Simulation summary

compound  space group  case  method  remark  energy of formation [eV/atom]  expt.
ScFe4Si2  Pnnm  -  r2SCAN  -  -0.39  -
Sr2ZrRuO6  I4/m  -  LAK  doubtful: it includes the strain energy of another functional's geometry  -2.90  -
TaI2ClF6  P21212  -  rev-vdW-DF2  -  -2.16  -
LiMgCl3  C2/m  -  r2SCAN+rVV10  -  -2.17  -
TaAl  P4/mmm  -  MACE-MPA-0 (machine-learned potential)  -  -0.22  TaAl (phase not stated): formation enthalpy -19.2 kcal/mol (298 K)
Cu2ZrCl6  P-1  -  r2SCAN+D4  -  -1.47  -
TiTaAl2  I4/mmm  -  r2SCAN  -  -0.39  -
Sr(OH)2  Cm  -  r2SCAN+rVV10  -  -1.96  Sr(OH)2 (Pnma): formation enthalpy -959 kJ/mol (298 K)
skippenite (Bi2TeSe2)  R-3m  -  rev-vdW-DF2  -  -0.30  formation enthalpy -128 kJ/mol
Zn2Pt3O8  R-3m  -  r2SCAN  -  -0.91  -
RuIrCuAl  P4mm  -  PBE  -  -0.18  -
SnTe2S6  P-3  no spin  PBE  -  -0.09  -
TiSnO4  Cmm2  -  r2SCAN  -  -2.57  -
U2NSe2  Pmmn  -  r2SCAN  -  -1.71  -
ordered AlSb0.5As0.5  P-4m2  2/2 SL  PET-OMAD-S (machine-learned potential)  -  -0.25  -
NeSrTa2O6  P4/mmm  -  HSE06  -  -2.74  -
NbMoCo6  P-6m2  -  r2SCAN  -  0.06  -
BaGaSi  P-6m2  -  rev-vdW-DF2  -  -0.50  -
Li5Mn4Ni3Sn4  P-43m  -  r2SCAN  -  -0.27  -
ReGaSi  I4mm  -  r2SCAN  -  -0.27  -
RbInW2O8  P-3m1  -  r2SCAN  -  -2.25  -
Tl3TaO4  I-43m  -  LDA  doubtful: it includes the strain energy of another functional's geometry  -1.64  -
β-LiAsSe2  -  -  HSE06  -  -0.61  -
CsSnVO4  P3m1  -  r2SCAN+rVV10  -  -2.24  -